Computed values

Formula; Symmetry; Case; Theory; Result
Ca2Zn3Si; Fmmm; -; DFT-r2SCAN; "energy above the convex hull 40 meV/atom; atomization energy per atom 2.59 eV/atom; density of states at the Fermi energy 0.51 per eV per atom; γ_bare 7.26 mJ/(mol K²); ρ_calc 4.07 g/cc"
monoclinic Y4FeRuCo2; #6; biaxial ε∥ = +0.75%, (010) plane; PBEsol+DMFT; γ 53.472 mJ/(mol K²)
cubic FeCo7; #225; biaxial ε∥ = -2%, (001) plane; PBEsol+DMFT; γ 94.80 mJ/(mol K²)
orthorhombic Ho3Rh3Ga8; #71; -; DFT-r2SCAN; "energy above the convex hull 38 meV/atom; density of states at the Fermi energy 0.51 per eV per atom; γ_bare 16.8 mJ/(mol K²); ρ_calc 9.17 g/cc"
trigonal Sc3Sb2S; #164; -; DFT-r2SCAN; "energy above the convex hull 63 meV/atom; atomization energy per atom 4.75 eV/atom; density of states at the Fermi energy 0.32 per eV per atom; γ_bare 4.50 mJ/(mol K²); ρ_calc 5.01 g/cc; DFT+SOC formation energy -1.399 eV/atom"
tetragonal Sr2AgSn8; #123; -; DFT-r2SCAN; "energy above the convex hull 135 meV/atom; atomization energy per atom 3.16 eV/atom; density of states at the Fermi energy 0.46 per eV per atom; γ_bare 12.1 mJ/(mol K²); ρ_calc 6.65 g/cc; DFT+SOC formation energy -0.198 eV/atom"
full-Heusler TiCo2Si; -; -; PBEsol+DMFT; γ 21.544 mJ/(mol K²)
orthorhombic Mn2CuAl3; #65; -; DFT-r2SCAN; "energy above the convex hull 9 meV/atom; atomization energy per atom 3.81 eV/atom; density of states at the Fermi energy 0.30 per eV per atom; γ_bare 4.32 mJ/(mol K²); ρ_calc 5.22 g/cc"